Q: What does Boltzmann equation in PET-MAD, on a structure that the potential relaxed and DFT didn't give for orthorhombic diarsenic pentoxide (temperature: 300)?
A: The coherence (tunnelling) conductivity normalised to total κL at 300 K (BTE, MLIP force constants) is 6.89 %, the MLIP-BTE ratio of four-phonon to total scattering for heat-conducting modes at T = 300 K is 12.2 %, the thermal-conductivity-weighted median phonon mean free path at 300 K from the BTE with a machine-learning interatomic potential is 24.9 nm, the MLIP lattice thermal conductivity in the a direction at 300 K from the phonon BTE is 11.92 W/m·K, the b-axis lattice thermal conductivity at 300 K (machine-learned interatomic potential, phonon BTE) is 2.63 W/m·K and the lattice thermal conductivity along [001] at 300 K obtained by solving the BTE with MLIP force constants is 3.49 W/m·K.

As measured, B (phase not stated) has a thermal conductivity of 27 W/(m K) (crystalline). As measured, B (β, R-3m) has a thermal conductivity of 0.27 W/(cm K) (single crystal, 290 K, averaged over crystal directions).
Task: estimate the Boltzmann equation in PET-MAD, on a structure that the potential relaxed and DFT didn't result for rhombohedral elemental boron [R-3m] (temperature: 300).
Answer: coherence (tunnelling) conductivity normalised to total κL at 300 K (BTE, MLIP force constants) 0.38 %, MLIP-BTE ratio of four-phonon to total scattering for heat-conducting modes at T = 300 K 3.4 %, thermal-conductivity-weighted median phonon mean free path at 300 K from the BTE with a machine-learning interatomic potential 187.3 nm, MLIP lattice thermal conductivity in the a direction at 300 K from the phonon BTE 91.71 W/m·K, b-axis lattice thermal conductivity at 300 K (machine-learned interatomic potential, phonon BTE) 91.71 W/m·K and lattice thermal conductivity along [001] at 300 K obtained by solving the BTE with MLIP force constants 112.58 W/m·K

Task: estimate the Boltzmann equation in PET-MAD, on a structure that the potential relaxed and DFT didn't result for tetragonal LiMgAlF6 [P4_2nm] (temperature: 300).
Answer: coherence (tunnelling) conductivity normalised to total κL at 300 K (BTE, MLIP force constants) 11.00 %, MLIP-BTE ratio of four-phonon to total scattering for heat-conducting modes at T = 300 K 7.0 %, thermal-conductivity-weighted median phonon mean free path at 300 K from the BTE with a machine-learning interatomic potential 18.5 nm, MLIP lattice thermal conductivity in the a direction at 300 K from the phonon BTE 7.11 W/m·K, b-axis lattice thermal conductivity at 300 K (machine-learned interatomic potential, phonon BTE) 7.11 W/m·K and lattice thermal conductivity along [001] at 300 K obtained by solving the BTE with MLIP force constants 6.95 W/m·K

Task: estimate the Boltzmann equation in PET-OMat, on a structure that the potential relaxed and DFT didn't result for cubic Mg3NiO4 [Pm-3m] (temperature: 300).
Answer: coherence (tunnelling) conductivity normalised to total κL at 300 K (BTE, MLIP force constants) 2.00 %, MLIP-BTE ratio of four-phonon to total scattering for heat-conducting modes at T = 300 K 7.0 %, thermal-conductivity-weighted median phonon mean free path at 300 K from the BTE with a machine-learning interatomic potential 98.1 nm, MLIP lattice thermal conductivity in the a direction at 300 K from the phonon BTE 26.98 W/m·K, b-axis lattice thermal conductivity at 300 K (machine-learned interatomic potential, phonon BTE) 26.98 W/m·K and lattice thermal conductivity along [001] at 300 K obtained by solving the BTE with MLIP force constants 26.98 W/m·K

Q: What does Boltzmann equation in PET-MAD, on a structure that the potential relaxed and DFT didn't give for tetragonal Be2SiS4 [P-42m] (temperature: 300)?
A: The coherence (tunnelling) conductivity normalised to total κL at 300 K (BTE, MLIP force constants) is 1.49 %, the MLIP-BTE ratio of four-phonon to total scattering for heat-conducting modes at T = 300 K is 5.4 %, the thermal-conductivity-weighted median phonon mean free path at 300 K from the BTE with a machine-learning interatomic potential is 72.9 nm, the MLIP lattice thermal conductivity in the a direction at 300 K from the phonon BTE is 16.95 W/m·K, the b-axis lattice thermal conductivity at 300 K (machine-learned interatomic potential, phonon BTE) is 16.95 W/m·K and the lattice thermal conductivity along [001] at 300 K obtained by solving the BTE with MLIP force constants is 16.77 W/m·K.

Q: What does Boltzmann equation in PET-MAD, on a structure that the potential relaxed and DFT didn't give for tetragonal BaCu2O2 [I4_1/amd] (temperature: 300)?
A: The coherence (tunnelling) conductivity normalised to total κL at 300 K (BTE, MLIP force constants) is 13.07 %, the MLIP-BTE ratio of four-phonon to total scattering for heat-conducting modes at T = 300 K is 16.4 %, the thermal-conductivity-weighted median phonon mean free path at 300 K from the BTE with a machine-learning interatomic potential is 8.9 nm, the MLIP lattice thermal conductivity in the a direction at 300 K from the phonon BTE is 2.74 W/m·K, the b-axis lattice thermal conductivity at 300 K (machine-learned interatomic potential, phonon BTE) is 2.74 W/m·K and the lattice thermal conductivity along [001] at 300 K obtained by solving the BTE with MLIP force constants is 1.86 W/m·K.

Task: estimate the Boltzmann equation in PET-MAD, on a structure that the potential relaxed and DFT didn't result for orthorhombic CsTlCd2As2Se6 [Pmn2_1] (temperature: 300).
Answer: coherence (tunnelling) conductivity normalised to total κL at 300 K (BTE, MLIP force constants) 28.40 %, MLIP-BTE ratio of four-phonon to total scattering for heat-conducting modes at T = 300 K 15.6 %, thermal-conductivity-weighted median phonon mean free path at 300 K from the BTE with a machine-learning interatomic potential 17.4 nm, MLIP lattice thermal conductivity in the a direction at 300 K from the phonon BTE 0.42 W/m·K, b-axis lattice thermal conductivity at 300 K (machine-learned interatomic potential, phonon BTE) 0.36 W/m·K and lattice thermal conductivity along [001] at 300 K obtained by solving the BTE with MLIP force constants 0.48 W/m·K

Task: estimate the Boltzmann equation in PET-MAD, on a structure that the potential relaxed and DFT didn't result for tetragonal RbYF4 [P4/mmm] (temperature: 300).
Answer: coherence (tunnelling) conductivity normalised to total κL at 300 K (BTE, MLIP force constants) 7.00 %, MLIP-BTE ratio of four-phonon to total scattering for heat-conducting modes at T = 300 K 8.0 %, thermal-conductivity-weighted median phonon mean free path at 300 K from the BTE with a machine-learning interatomic potential 6.7 nm, MLIP lattice thermal conductivity in the a direction at 300 K from the phonon BTE 4.77 W/m·K, b-axis lattice thermal conductivity at 300 K (machine-learned interatomic potential, phonon BTE) 4.77 W/m·K and lattice thermal conductivity along [001] at 300 K obtained by solving the BTE with MLIP force constants 3.24 W/m·K